DFT results

hexagonal Li3P [P63/mmc]
functional: DFT (PBEsol)
conventional cell volume (Z = 2): 114.8 Å³
volume per atom: 14.35 Å³

NaInSe₂ [R3̄m, #166]
functional: DFT (PBE)
volume of the conventional unit cell (hexagonal axes): 298.8 Å³
number of atoms in the cell: 12

Ni₅Al₄As [P4/mmm, #123]
functional: r2SCAN meta-GGA
cell volume: 120.5 Å³
number of atoms in the cell: 10

K₂TlAgH₄ [Imm2, #44]
functional: DFT (PBEsol)
cell volume V (Z = 2): 283.3 Å³

Sb5O7I [P21/c]
functional: vdW-DF-cx
volume of the conventional unit cell (52 atoms): 961.0 Å³

CsScCdCl₆ [P312, #149]
functional: HSE06 hybrid DFT
volume of the unit cell (9 atoms): 306.8 Å³

Li2SOH2 [Pmn21]
functional: WC
remark: doubtful: it relaxed to a cell whose proportions differ from the given one's by over 8%
cell volume V: 127.4 Å³
number of formula units Z: 2

ordered Sn₁.₅Si₁.₅N₄ [Pm, #6]
functional: PET-OMAD-S (machine-learned potential)
cell volume: 185.1 Å³
number of atoms in the cell: 14
volume per atom: 13.22 Å³

Ag₂B₂S₃Se [C2, #5]
functional: TPSS
unit cell volume: 267.9 Å³
number of formula units Z: 2

Sr₂RuSnO₆ [P4/mmm, #123]
functional: DFT (PBE)
cell volume (Z = 1): 131.9 Å³

AcPdTeO6 [P-31c]
functional: r2SCAN meta-GGA
cell volume: 264.2 Å³
number of atoms in the cell: 18
volume per atom: 14.68 Å³

CdHgZn2Te4 [P-42m]
functional: PET-MAD-S 1.6 (machine-learned potential)
unit cell volume (8 atoms): 254.0 Å³
volume per atom: 31.75 Å³

AgScSnO₄ [I4̄, #82]
functional: MS1
unit cell volume: 258.1 Å³
number of formula units Z: 2

In3AlTe6 [Cm]
functional: r2SCAN+D4
unit-cell volume: 660.6 Å³
number of atoms in the cell: 20

TaGaB₄ [Pmmm, #47]
functional: DFT (PBE)
unit-cell volume: 56.05 Å³
number of formula units Z: 1

LaYO3 [P-6m2]
functional: PBE0
volume of the unit cell: 102.4 Å³
number of atoms in the cell: 5

Ca2V2Ta2O9 [P-3c1]
functional: PBE+U
unit cell volume: 379.5 Å³
number of atoms in the cell: 30
volume per atom: 12.65 Å³

InGaS₂ [P6₃mc, #186]
functional: r2SCAN+rVV10
unit cell volume: 191.1 Å³
number of formula units Z: 2

hexagonal ZnTe [P6₃mc, #186]
functional: r2SCAN meta-GGA
cell volume V: 114.3 Å³
number of formula units Z: 2
volume per atom: 28.58 Å³

Sc₂Hf₃N₄ [P3̄m1, #164]
functional: r2SCAN meta-GGA
unit cell volume (9 atoms): 114.9 Å³

TaMo₃ [P4/mmm, #123]
functional: PET-OMat-S (machine-learned potential)
unit-cell volume (4 atoms): 65.27 Å³

Ba₃Zn [P4/mmm, #123]
functional: BEEF-vdW
cell volume (Z = 1): 194.4 Å³
volume per atom: 48.59 Å³

Li₂Ir₃B₂ [Pbam, #55]
functional: DFT (PBE)
unit cell volume (14 atoms): 159.7 Å³

ordered Ta₀.₆Nb₀.₄C [Immm, #71]
functional: r2SCAN meta-GGA
volume of the conventional unit cell: 223.3 Å³
number of atoms in the cell: 20

HfPb [Cmcm, #63]
functional: r2SCAN+SOC
unit cell volume: 193.8 Å³
number of formula units Z: 4
volume per atom: 24.22 Å³

SrSnO₃ [R3̄c, #167]
functional: DFT-LDA
unit cell volume (hexagonal axes): 393.4 Å³
number of atoms in the cell: 30

W₅Cu [Cmmm, #65]
functional: r2SCAN meta-GGA
conventional cell volume: 185.4 Å³
number of formula units Z: 2
volume per atom: 15.45 Å³

Cr3Ir [Pm-3n]
functional: SCAN
volume of the unit cell (Z = 2): 101.6 Å³
volume per atom: 12.70 Å³

WRu3 [Pm-3m]
functional: r2SCAN meta-GGA
volume of the unit cell: 56.31 Å³
number of formula units Z: 1

NbO [Pm-3m]
functional: OFR2
unit-cell volume (Z = 3): 74.06 Å³
volume per atom: 12.34 Å³

TaRuCo₂ [P4/mmm, #123]
functional: PET-OMAD-S (machine-learned potential)
unit cell volume: 50.10 Å³
number of formula units Z: 1

AuInSe₂ [R3̄m, #166]
functional: r2SCAN meta-GGA
unit-cell volume (hexagonal axes): 266.3 Å³
number of atoms in the cell: 12